DFT results

K2LiP [R3m] by DFT-PBEsol -> mass per unit volume 1.599 g/cc, mean nearest-neighbour (NN) spacing 2.956 Å, a-axis lattice constant 4.658 Å, average P-site bond length (3 nearest neighbors) 2.689 Å
Cr2MnC [Pnma] by DFT-r2SCAN -> mass per unit volume 7.19 g/cc, energy relative to competing phases 106 meV per atom, cohesive energy (E_coh) 4.38 eV/atom, total DOS at the Fermi energy 0.52 per eV per atom